Simulation summary

At the r2SCAN+rVV10 level, Sb2C6AsF9 in P1 shows a magnetic moment of 0.00 μB per formula unit. According to DFT (r2SCAN), LiTaO₃ in Pnna, #52 has a magnetic moment of 0.00 μB per formula unit. At the DFT (r2SCAN) level, Na₂Ti₅Se₈ in C2/m, #12 shows a magnetic moment of 6.0 μB per formula unit. At the r2SCAN+rVV10 level, Li4SrP2 in R-3m shows a magnetic moment of 0.00 μB per formula unit. At the WC level, WRuCoNi in Pmmm, #47 (remark: other calculations of this phase find no net moment) shows a magnetic moment of 0.68 μB per formula unit. At the hybrid DFT (HSE06) level, YCuTe₂ in P3m1, #156 shows a magnetic moment of 0.00 μB per formula unit. According to r2SCAN+rVV10, Ba₃AsN in Pnma, #62 has a magnetic moment of 0.00 μB per formula unit. At the DFT (r2SCAN) level, Ti6OsSb in Pm-3 (remark: the magnetic order is undecided) shows a magnetic moment of 0.46 μB per formula unit.